Simulation summary

We ran WC on RbKCl₂F₂ [#63] (remark: doubtful: it includes the strain energy of another functional's geometry) and found that its energy of mixing from RbClF and KClF in the I4/mmm structure is 4.825 meV/atom.